Simulation summary

Sr2Cu4AuAs3 (space group P-4m2, tetragonal)
functional: r²SCAN
per-atom electron population of the occupied As(4p) states: 4.4
occupied As 4p band center relative to the Fermi level: -3.34 eV

MgSc5S6 (space group C2/m, monoclinic)
functional: r²SCAN
per-atom electron population of the occupied Sc(3d) states: 2.0
per-atom electron population of the occupied S(3p) states: 4.9
occupied S 3p band center relative to the Fermi level: -5.62 eV

Na4TlY3O8 (space group R-3m, rhombohedral)
functional: r²SCAN
per-atom electron population of the occupied Tl(6s) states: 0.9
occupied Tl 6s band center relative to the valence band maximum: -5.06 eV
per-atom electron population of the occupied Tl(6p) states: 0.8
occupied Tl 6p band center relative to the valence band maximum: -2.39 eV
per-atom electron population of the occupied Y(4d) states: 1.2
occupied Y 4d band center relative to the valence band maximum: -1.94 eV

YFeBN (space group P4/nmm, tetragonal)
functional: r²SCAN
per-atom electron population of the occupied Y(4d) states: 1.7
occupied Y 4d band center relative to the Fermi level: -3.80 eV
per-atom electron population of the occupied Fe(3d) states: 6.8
occupied Fe 3d band center relative to the Fermi level: -2.30 eV
per-atom electron population of the occupied B(2p) states: 2.3
occupied B 2p band center relative to the Fermi level: -4.20 eV

Ba4Ga2O7 (space group P2_1/c, monoclinic)
functional: r²SCAN
per-atom electron population of the occupied Ba(5p) states: 5.9
occupied Ba 5p band center relative to the valence band maximum: -10.62 eV
per-atom electron population of the occupied Ga(4s) states: 0.5
occupied Ga 4s band center relative to the valence band maximum: -4.62 eV
per-atom electron population of the occupied Ga(4p) states: 0.8
occupied Ga 4p band center relative to the valence band maximum: -2.40 eV

RhPtSn2 (space group Pmc2_1, orthorhombic)
functional: r²SCAN
per-atom electron population of the occupied Rh(4d) states: 8.5
occupied Rh 4d band center relative to the Fermi level: -2.56 eV
per-atom electron population of the occupied Pt(5d) states: 9.0
occupied Pt 5d band center relative to the Fermi level: -3.69 eV
per-atom electron population of the occupied Sn(5s) states: 1.4
occupied Sn 5s band center relative to the Fermi level: -7.77 eV

Sc4GeC2S (space group P-6m2)
functional: r²SCAN
per-atom electron population of the occupied Sc(3d) states: 1.7
occupied Sc 3d band center relative to the Fermi level: -2.49 eV
per-atom electron population of the occupied Ge(4s) states: 1.6
occupied Ge 4s band center relative to the Fermi level: -7.88 eV
per-atom electron population of the occupied Ge(4p) states: 2.9
occupied Ge 4p band center relative to the Fermi level: -1.87 eV

Ba2PtZn3Ge4 (space group P-4m2, tetragonal)
functional: r²SCAN
per-atom electron population of the occupied Ge(4s) states: 1.7
occupied Ge 4s band center relative to the Fermi level: -8.34 eV
per-atom electron population of the occupied Ge(4p) states: 3.5
occupied Ge 4p band center relative to the Fermi level: -2.71 eV

CaLaGe (space group P-62m, hexagonal)
functional: r²SCAN
per-atom electron population of the occupied La(5d) states: 2.3
occupied La 5d band center relative to the Fermi level: -1.37 eV
per-atom electron population of the occupied La(4f) states: 0.1
occupied La 4f band center relative to the Fermi level: -1.02 eV
per-atom electron population of the occupied Ge(4s) states: 1.5
occupied Ge 4s band center relative to the Fermi level: -7.79 eV

Ca3Au9Sn2 (space group Immm)
functional: r²SCAN
per-atom electron population of the occupied Au(5d) states: 9.8
occupied Au 5d band center relative to the Fermi level: -4.60 eV
per-atom electron population of the occupied Sn(5s) states: 1.7
occupied Sn 5s band center relative to the Fermi level: -7.42 eV
per-atom electron population of the occupied Sn(5p) states: 3.0
occupied Sn 5p band center relative to the Fermi level: -3.67 eV

Y2Rh3Cu (space group R-3m)
functional: r²SCAN
per-atom electron population of the occupied Y(4d) states: 2.1
occupied Y 4d band center relative to the Fermi level: -2.56 eV
per-atom electron population of the occupied Rh(4d) states: 8.4
occupied Rh 4d band center relative to the Fermi level: -2.47 eV
per-atom electron population of the occupied Cu(3d) states: 9.6
occupied Cu 3d band center relative to the Fermi level: -3.14 eV

Y2CuAl2 (space group C2/m, monoclinic)
functional: r²SCAN
per-atom electron population of the occupied Y(4d) states: 2.0
occupied Y 4d band center relative to the Fermi level: -1.70 eV
per-atom electron population of the occupied Cu(3d) states: 9.7
occupied Cu 3d band center relative to the Fermi level: -3.24 eV
per-atom electron population of the occupied Al(3p) states: 2.5
occupied Al 3p band center relative to the Fermi level: -1.91 eV